DFT results

Task: estimate the r2SCAN result for tantalum heminitride [P-31m].
Answer: electrical resistivity along the a axis at 300 K 41 μΩ·cm and ρ_c(300 K) 19 μΩ·cm
In the lab, Ta2N (hexagonal, P63/mmc) shows a resistivity of 263 μΩ cm. In the lab, Ta2N (phase not stated) shows a resistivity of 263 μΩ cm (293 K).

Task: estimate the PBEsol + spin-orbit coupling result for Pt2SnY [P6_3/mmc].
Answer: electrical resistivity along the a axis at 300 K 16 μΩ·cm and ρ_c(300 K) 48 μΩ·cm

Q: What does r2SCAN give for Al9Co3Si [P6_3/mmc]?
A: The electrical resistivity along the a axis at 300 K is 15 μΩ·cm and the ρ_c(300 K) is 19 μΩ·cm.

Q: What does PBEsol + spin-orbit coupling give for Al2C2TaTi3 [P3m1]?
A: The electrical resistivity along the a axis at 300 K is 16 μΩ·cm and the ρ_c(300 K) is 47 μΩ·cm.

Task: estimate the PBEsol + spin-orbit coupling result for AuInN2Ti4 [P-6m2].
Answer: electrical resistivity along the a axis at 300 K 38 μΩ·cm and ρ_c(300 K) 57 μΩ·cm

Q: What does PBEsol + spin-orbit coupling give for tantalum disilicide [I4/mmm]?
A: The electrical resistivity along the a axis at 300 K is 9.1 μΩ·cm and the ρ_c(300 K) is 12 μΩ·cm.
As measured, TaSi2 (CrSi2 type, P6222) has a resistivity of 40.1 μΩ cm (single crystal, in the basal plane, 298 K). As measured, TaSi2 (P6222) has a resistivity of 20.2 μΩ cm (single crystal, along c, 293 K).

Task: estimate the PBEsol + spin-orbit coupling result for Ga2TeY2 [R-3m].
Answer: electrical resistivity along the a axis at 300 K 30 μΩ·cm and ρ_c(300 K) 30 μΩ·cm

Task: estimate the r2SCAN result for CuGe [P63/mmc].
Answer: electrical resistivity along the a axis at 300 K 9.3 μΩ·cm and ρ_c(300 K) 12 μΩ·cm

Task: estimate the r2SCAN result for AgBaGe2Mg [I-4m2].
Answer: electrical resistivity along the a axis at 300 K 17 μΩ·cm and ρ_c(300 K) 21 μΩ·cm

Q: What does PBEsol give for CuFePd6 [P4/mmm]?
A: The electrical resistivity along the a axis at 300 K is 6.1 μΩ·cm and the ρ_c(300 K) is 6.6 μΩ·cm.

Q: What does PBEsol + spin-orbit coupling give for Sb2Te [Cmcm]?
A: The electrical resistivity along the a axis at 300 K is 23 μΩ·cm, the resistivity ρ_b at T = 300 K is 17 μΩ·cm and the ρ_c(300 K) is 26 μΩ·cm.

Q: What does PBEsol + spin-orbit coupling give for GeOsSc [P-62m]?
A: The electrical resistivity along the a axis at 300 K is 530 μΩ·cm and the ρ_c(300 K) is 37 μΩ·cm.

Q: What does r2SCAN give for MgPPt5 [P4/mmm]?
A: The electrical resistivity along the a axis at 300 K is 15 μΩ·cm and the ρ_c(300 K) is 15 μΩ·cm.

Q: What does r2SCAN give for Zr6CuTe2 [P-62m]?
A: The electrical resistivity along the a axis at 300 K is 260 μΩ·cm and the ρ_c(300 K) is 23 μΩ·cm.

Q: What does PBEsol + spin-orbit coupling give for Sc3P2Te [P63/mmc]?
A: The electrical resistivity along the a axis at 300 K is 12 μΩ·cm and the ρ_c(300 K) is 450 μΩ·cm.

Task: estimate the r2SCAN result for As2HoNi4 [P4_2/mnm].
Answer: electrical resistivity along the a axis at 300 K 56 μΩ·cm and ρ_c(300 K) 24 μΩ·cm